Simulation summary

DFT-r2SCAN predicts that Sr₂PdGa₂ in C2/m, no. 12 has a zz component of the Pd electric-field-gradient tensor in its principal axis system of -5.43 ×10²¹ V/m², a Pd-site field-gradient asymmetry parameter of 0.82, a Pd quadrupolar coupling constant C_Q (absolute value) of 86.7 MHz and a highest zero-field quadrupole resonance frequency of the Pd nuclei of 23.6 MHz. DFT-r2SCAN gives BaSn4 in Cmcm an average volume of barium atoms by Bader partitioning of 26.9 Å^3 and an average volume of tin atoms by Bader partitioning of 31.6 Å^3.